RbTlCl2 (space group P4/mmm) | HSEsol | computed minimum direct band gap: 3.53 eV | computed E$_{g}$ (with SOC): 3.17 eV | ρ$_{calc}$: 4.49 g/cm³ | energy relative to competing phases: -1 meV atom⁻¹
ZrSiC$_{2}$ (space group R3m, #160) | GW (G₀W₀@PBEsol) | computed band-gap energy: 1.38 eV
LuLi₄As₂ (space group R-3m, rhombohedral) | r2SCAN+rVV10 | shear modulus G: 48.5 GPa | Young's modulus E: 112 GPa
Cu4TiTe4 (space group P-43m) | a calculation of effective masses (r2SCAN on HSE06's structure, without spin-orbit coupling) | minimum eigenvalue of the hole effective-mass tensor: 0.757 m0 | maximum eigenvalue of the hole effective-mass tensor: 0.757 m0 | splitting between the top two valence bands at the VBM: 0.00 eV
MoSi$_{2}$C$_{3}$ (space group P3m1, #156) | PET-OMat-S (machine-learned potential) | lowest ω$_{opt}$(Γ) (< 0 if imaginary): 123.2 cm-1
HBO2 (space group Pna21) | r2SCAN | ρ$_{calc}$: 2.69 g/cm³ | energy of cohesion: 5.45 eV atom⁻¹ [experimental value: HBO2 (cubic, P-43n): density = 2.487 g/cm³ (single crystal)]
ordered Al$_{0.75}$Ga$_{0.25}$As (space group P3m1, #156) | PBEsol | G$_{H}$: 39.09 GPa | Hill Young's modulus E$_{H}$: 99.19 GPa | C$_{11}$: 129.3 GPa | C$_{12}$: 48.94 GPa | C$_{13}$: 34.59 GPa
LaRh$_{3}$B$_{2}$ (space group P6/mmm, #191) | PBEsol | enthalpy of formation: -0.70 eV atom⁻¹